Within rVV10, ScSeF in C2/m, No. 12 is found to have a unit-cell volume of 220.7 Å³ and a number of formula units Z of 4.
fergusonite lanthanum niobate in C2/c, No. 15 was studied in optPBE-vdW (remark: doubtful), where its unit-cell volume (Z = 4) equals 347.5 Å³.
GeSSe in I2_12_12_1, No. 24 was studied in PET-OMAD-S (machine-learned potential), where its unit-cell volume equals 298.5 Å³ and its number of atoms in the cell equals 12.
ruthenium metal in Fmm2, No. 42 was studied in r²SCAN, where its unit-cell volume (12 atoms) equals 163.8 Å³.